Calculated properties

| crystal | symmetry | system | theory | result | expt. |
|---|---|---|---|---|---|
| Rb<sub>2</sub>SiS<sub>3</sub> | C2/m, monoclinic | - | HSE06 | calculated bandgap 3.91 eV | - |
| CaBe4CdAs4 | P-3m1 | - | r2SCAN | r2SCAN high-frequency relative permittivity 10.94 | - |
| cubic BAs | - | 7.5 GPa | PBEsol | orientation-averaged phonon thermal conductivity at 300 K 1222 W/(m K); average lattice thermal conductivity of the isotopically pure crystal at 300 K 1391 W/(m K) | BAs (zincblende, F-43m) at ambient pressure: thermal conductivity = 11.4 W/(cm K), or 1140 W/(m K) |
| KAu(IO<sub>3</sub>)<sub>4</sub> | P1, triclinic | - | r²SCAN+rVV10 | calculated bandgap 2.55 eV | - |
| LiInI4 | I-4 | - | LDA | magnetic moment 0.00 μ_B/atom | - |
| LuYCu<sub>2</sub>Te<sub>4</sub> | P2/m, monoclinic | - | HSE06 | calculated bandgap 0.78 eV | - |
| KFeS<sub>2</sub> | I-4m2, tetragonal | - | r2SCAN | magnetic moment 0.00 μ_B/atom | - |
| portlandite Ca(OH)<sub>2</sub>(0001) slab | - | - | r²SCAN+rVV10 | surface ionization potential 5.11 eV | - |